Simulation summary

r²SCAN with HSE06 band edges gives a N<sub>Cl</sub> center in Sr<sub>2</sub>(CN<sub>2</sub>)Cl<sub>2</sub> (C2/m) (remark: further charges may be stable) a unpaired electrons (charge +1) of 1, a unpaired electrons (charge 0) of 2, a unpaired electrons (charge -1) of 1 and a unpaired electrons (charge -2) of 0.00. r²SCAN with HSE06 band edges gives a V<sub>Al</sub> center in ordered Ga<sub>0.75</sub>Al<sub>0.25</sub>P (P-43m) a unpaired electrons (charge +3) of 0.00, a unpaired electrons (charge +1) of 0.00, a unpaired electrons (charge -1) of 2, a unpaired electrons (charge -2) of 1 and a unpaired electrons (charge -3) of 0.00. r²SCAN with HSE06 band edges gives a V<sub>Hf</sub> center in scheelite-type hafnium germanate (remark: further charges may be stable) a unpaired electrons (charge +3) of 1, a unpaired electrons (charge +2) of 0.00, a unpaired electrons (charge 0) of 0.00, a unpaired electrons (charge -3) of 1 and a unpaired electrons (charge -4) of 0.00. r²SCAN with HSE06 band edges gives a N<sub>Se</sub> center in Mg<sub>6</sub>SeS<sub>5</sub> (C2/m) (remark: further charges may be stable) a unpaired electrons (charge 0) of 1 and a unpaired electrons (charge -1) of 0.00. r²SCAN with HSE06 band edges predicts that P vacancy in beta-ZnP2 (P21/c) (site 4e at 0.38 0.57 0.72) has a unpaired electrons (charge +1) of 0.00 and a unpaired electrons (charge 0) of 1. r²SCAN with HSE06 band edges gives Ni on V's site in CaV2O6 (C2/m) a unpaired electrons (charge +2) of 3, a unpaired electrons (charge 0) of 1, a unpaired electrons (charge -1) of 4 and a unpaired electrons (charge -2) of 3. r²SCAN with HSE06 band edges gives a Sn<sub>In</sub> center in LiInMo<sub>3</sub>O<sub>8</sub> (P3m1) (remark: further charges may be stable) a unpaired electrons (charge +1) of 0.00 and a unpaired electrons (charge 0) of 1. r²SCAN with HSE06 band edges predicts that a V<sub>Ga</sub> center in K<sub>2</sub>LiGaF<sub>6</sub> (Fm-3m) has a unpaired electrons (charge +1) of 4, a unpaired electrons (charge 0) of 3, a unpaired electrons (charge -2) of 1 and a unpaired electrons (charge -3) of 0.00.